K2AuU2Se6 (space group C2/m) was studied in r2SCAN+rVV10 shifted to the HSE06 gap, where its calculated blueshift of the absorption onset from the bandgap equals 0.07 eV, its direct absorption edge (α = 10 μm⁻¹) equals 0.92 eV, its direct contribution to the absorption coefficient at 589 nm equals 10 per μm and its ideal solar cell efficiency for a 0.5 μm thick absorber with direct absorption only equals 26.5 %. cubic Laves phase LaAl2 (space group Fd-3m) was studied in r2SCAN, where its lattice parameter a equals 8.125 Å, its calculated density equals 4.777 g/cc, its mean nearest-neighbour distance equals 3.038 Å and its average nearest-neighbor distance around La (CN = 16) equals 3.406 Å. In experiments on it, a = 8.145 Å (C15 Cu2Mg type) and the density is 4.74 g/cm³ (X-ray density). In1 Ir1 Pd1 Zn1 (space group F$\bar{4}$3m) was studied in r2SCAN, where its unscreened free-electron (Drude) plasma energy equals 6.30 eV, its energy of the lowest-lying plasmon equals 13.60 eV, its localized surface plasmon resonance quality factor −ε$_{1}$/ε$_{2}$ at 633 nm equals 0.24, its percentage of solar radiation absorbed by an opaque slab equals 36 %, its T$_{vis}$ of a 10 nm film equals 32 % and its average interband ε₂ between 800 and 2500 nm equals 22. cubic antiperovskite rubidium auride oxide was studied in HSE06+SOC, where its intrinsic Seebeck coefficient at 600 K with DOS scattering equals -792 uV/K and its intrinsic Seebeck coefficient at 900 K with DOS scattering equals -532 uV/K. Zr$_{\mathrm{Tb}}$ in Li1 Se2 Tb1 (space group R$\bar{3}$m) was studied in r2SCAN with HSE06 band edges (remark: further charges may be stable), where its number of unpaired electrons outside 4f shells in charge state +1 equals 0.00 and its number of unpaired electrons outside 4f shells in charge state 0 equals 1. Co2 Fe1 Ru1 Sc2 Zr2 (space group I4mm) (-1.2% biaxial strain in the (001) plane) was studied in r2SCAN, where its lowest zone-center optical phonon frequency (negative if imaginary) equals 128.0 cm⁻¹. Ba2 O5 Rb1 Ta1 (space group Immm) was studied in TASK (remark: doubtful), where its electron effective mass equals 1.78 m₀. Within r2SCAN, ZrMnSi (space group Pnma) (along: 0 0 1) is found to have an ideal tensile strength (ITS) of 21.7 GPa and a strain at ultimate tensile strength (UTS) of 20 %. Holes in K$_{2}$CuCl$_{3}$ (potassium trichlorocuprate(I)) (space group Pnma) was studied in HSE06+SOC, where its maximum PF/τ at 300 K equals 13 ×10¹⁰ W/(m K² s), its maximum PF/τ at 600 K equals 21 ×10¹⁰ W/(m K² s) and its maximum PF/τ at 900 K equals 24 ×10¹⁰ W/(m K² s). Cs1 Lu1 P2 S6 (space group P$\bar{1}$) was studied in r2SCAN+rVV10 shifted to the HSE06 gap, where its direct absorption edge (α = 1 μm⁻¹) equals 3.75 eV, its calculated blueshift of the absorption onset from the bandgap equals 0.28 eV, its direct absorption edge (α = 10 μm⁻¹) equals 4.38 eV, its direct contribution to the absorption coefficient at 589 nm equals 0.00 per μm and its ideal solar cell efficiency for a 0.5 μm thick absorber with direct absorption only equals 0.5 %. double perovskite LiBa$_{2}$ReO$_{6}$ was studied in r2SCAN, where its calculated direct band gap equals 2.36 eV. amorphous silicon magnesium oxynitride (Mg/(Si+Mg) = 0.27, N/(N+O) = 0.69) was studied in r2SCAN+rVV10 (remark: a learned potential made the glass), where its mass density (ρ) equals 2.92 g/cc. Ba1 Ga12 Rh6 (space group R$\bar{3}$m) was studied in r2SCAN, where its D(E$_{F}$) equals 0.26 per eV per atom. Ge1 Ni6 Si1 (space group P4/mmm) was studied in r2SCAN, where its cell volume per atom equals 10.7 Å³ per atom. Within SevenNet-l3i5 (machine-learned potential), Y4ZrTiZn6 (space group C2/m) is found to have a lowest zone-center optical phonon frequency (negative if imaginary) of 59.38 cm⁻¹. Mg1 Se2 Zr1 (space group P6$_{3}$/mmc) was studied in HSE06, where its calculated band gap E$_{g}$ equals 0.68 eV. Sr$_{\mathrm{Cs}}$ in C1 Cs1 Li1 N2 (space group P2/c) (in the growth that favours it most) was studied in r2SCAN with HSE06 band edges, where its formation energy E$_{f}$ of the defect with charge +1 for a Fermi level at the top of the valence band equals -1.31 eV, its formation energy E$_{f}$ of the defect with charge 0 for a Fermi level at the top of the valence band equals 1.84 eV and its formation energy E$_{f}$ of the defect with charge -1 for a Fermi level at the top of the valence band equals 5.46 eV. amorphous Bi35Ti24Al10Te31 oxide was studied in r2SCAN+rVV10 (remark: a learned potential made the glass), where its mass density (ρ) equals 6.123 g/cc, its elastic modulus equals 54.119 GPa, its average number of nearest neighbors per cation equals 4.907, its mean nearest-neighbour bond distance equals 2.084 Å and its ΔE$_{f}$ equals -1.946 eV per atom. Within HSE06, F4 La2 S1 (space group P4$_{2}$/mnm) is found to have a high-frequency relative permittivity of 3.65, an optical index n of 1.91, a birefringence Δn of 0.001, a below-bandgap Fresnel reflectance of 0.098 and an electronic part of the polarisability (α$_{el}$) of 12.5 Å³ per formula unit. O8 P2 Pu1 Sr1 (space group C2/m) was studied in r2SCAN, where its enthalpy of formation equals -2.98 eV per atom. Within r2SCAN, Al4 Cr2 Zr1 (space group I4/mmm) is found to have an ε$_{1}$ at 633 nm of 5.9 and a dielectric loss factor ε″ at 633 nm wavelength of 23. Within r2SCAN and PBEsol+U, Cu2 Hf1 Mn1 S4 (space group I$\bar{4}$2m) (remark: signs depend on the cell's orientation) is found to have a d14 coefficient of 4.9 pC/N and a d36 coefficient of 4.6 pC/N. A random alloy of ScV0.25As0.75O4 (space group I41/amd) was studied in r2SCAN, where its enthalpy of formation equals -2.64 eV per atom. the LaPt$_{2}$(100)/CaZrO$_{3}$(010) interface, fit 2 was studied in r2SCAN+rVV10 with HSE06 band edges (remark: this method failed a lab check: a barrier's change between two metals on one substrate), where its Schottky barrier to the conduction band equals 1.12 eV and its Schottky barrier to the valence band equals 4.51 eV.